Simulation summary

Within r2SCAN meta-GGA, Na5OsO6 (C2/m) is found to have a largest spin magnetic moment in an atom-centered sphere of 0.41 Bohr magnetons.